First-principles data

With r2SCAN+rVV10, we obtain for As2O3 (P21, monoclinic) an E_nonpolar − E_polar of -4.4 meV/atom.
Calculations on Ag2GeSe2S (Cmc21, orthorhombic) with r2SCAN+rVV10 yield an E_nonpolar − E_polar of 124 meV/atom.
With r2SCAN+rVV10, we obtain for AuAsS (Pca21, orthorhombic) an E_nonpolar − E_polar of 135 meV/atom.
With r2SCAN, we obtain for RbIO2F2 (Pca21, orthorhombic) an E_nonpolar − E_polar of 98.0 meV/atom.
With r2SCAN+rVV10, we obtain for AuAsTe (Pca21, orthorhombic) an E_nonpolar − E_polar of 140 meV/atom.